{"compound": "amorphous Sn54Zn31Zr8In7 oxide", "method": "r2SCAN+rVV10", "remark": "a learned potential made the glass", "Cahill-Pohl minimum thermal conductivity at 300 K [W/(m K)]": 0.94, "Cahill-Pohl minimum thermal conductivity at high temperature [W/(m K)]": 1.1, "longitudinal speed of sound [km/s]": 5.12, "transverse speed of sound [km/s]": 2.57}
{"compound": "Sr2GeO4", "space_group": "Pna21", "method": "r²SCAN", "elastic constant (C44) [GPa]": 43.9, "elastic constant (C55) [GPa]": 35.1, "elastic constant (C66) [GPa]": 45.7}
{"compound": "tetragonal Ga2 Ir1 Pt1 Sr1", "space_group": "P4/nmm", "method": "r²SCAN", "permittivity at 633 nm (ε1)": -5.3, "permittivity at 633 nm (ε2)": 24}
{"compound": "orthorhombic Ag4 Au2 Ga1", "space_group": "Cmmm", "method": "r²SCAN", "unscreened plasma energy of free electrons [eV]": 6.08, "least unscreened plasma energy over polarisations [eV]": 4.82, "plasmonic quality −ε1/ε2 at 633 nm": 1.1, "sunlight absorbed by an opaque piece [%]": 24, "daylight through a 10 nm film [%]": 32, "width of hyperbolic range [eV]": 0.00}
{"compound": "orthorhombic Co1 Ru3", "space_group": "Pmmn", "method": "r²SCAN", "density [g/cm³]": 11.74, "energy above competing phases [meV/atom]": 127, "cohesive energy [eV/atom]": 5.78, "states at Fermi level [per eV per atom]": 1.10}
{"compound": "trigonal Br6 Li1 Rb1 Zr1", "space_group": "P-31c", "method": "r2SCAN+rVV10", "formation energy [eV per atom]": -1.72}
{"compound": "tetragonal Co2 Ge1 Ru1 Si2", "space_group": "P4mm", "method": "HISS", "volume [Å³ per atom]": 11.4}
{"compound": "rhombohedral Co1 Ge1 Ni1 Si3", "space_group": "R3m", "method": "PBEsol", "elastic constant C33 [GPa]": 258.9, "elastic constant C44 [GPa]": 59.22, "Poisson's ratio (Hill average)": 0.318, "longitudinal speed of sound in a polycrystal [km/s]": 6.561, "transverse speed of sound in a polycrystal [km/s]": 3.387, "elastic Debye temperature [K]": 477.8}
{"compound": "tetragonal Te1 Y1 Zr1", "space_group": "P4/nmm", "method": "PBEsol", "bulk modulus [GPa]": 91}
{"compound": "cubic Cl6 Cs1 Ge1 K1", "space_group": "F-43m", "method": "LDA+SOC", "remark": "without LO-TO splitting", "highest zone-center phonon [cm⁻¹]": 307}
{"compound": "tetragonal Ir1 Ni2 W1", "space_group": "I-4m2", "method": "r²SCAN", "electrons per atom (filled shells, W 5d)": 4.9, "band centre from the Fermi level (filled shells, W 5d) [eV]": -3.71, "electrons per atom (filled shells, Ni 3d)": 8.8, "band centre from the Fermi level (filled shells, Ni 3d) [eV]": -2.18, "electrons per atom (filled shells, Ir 5d)": 7.9, "band centre from the Fermi level (filled shells, Ir 5d) [eV]": -3.89}
{"compound": "amorphous C50Si50 at 2.617 g/cm³", "method": "r2SCAN+rVV10", "remark": "a learned potential made the glass", "Young's modulus [GPa]": 248.842, "mean bond length [Å]": 1.946, "formation energy [eV/atom]": 0.203, "pressure [GPa]": -14.592}
{"compound": "tetragonal Mn1 Ni2 Rh1", "space_group": "I-4m2", "method": "r²SCAN", "field gradient Vzz (Mn) [×10²¹ V/m²]": -1.09, "field gradient's asymmetry (Mn)": 0.00, "quadrupole coupling size (Mn) [MHz]": 8.70, "highest NQR line (Mn) [MHz]": 2.61, "field gradient Vzz (Rh) [×10²¹ V/m²]": 0.54, "field gradient's asymmetry (Rh)": 0.00}
{"compound": "Li4CaN2", "space_group": "I41/amd", "method": "HSE06", "computed least direct gap [eV]": 2.43, "computed band gap with spin-orbit coupling [eV]": 2.25}
{"compound": "monoclinic Cu3 Ga2", "space_group": "C2/m", "method": "r²SCAN", "resistivity times mean free path along worst axis [×10⁻¹⁶ Ω m²]": 9.94}
{"compound": "triclinic C8H6EuNO8", "space_group": "P-1", "method": "r2SCAN+rVV10", "elastic constant (C11) [GPa]": 46.6, "elastic constant (C12) [GPa]": 22.3, "elastic constant (C13) [GPa]": 21.7, "elastic constant (C22) [GPa]": 21.1, "elastic constant (C23) [GPa]": 25.3, "elastic constant (C33) [GPa]": 107}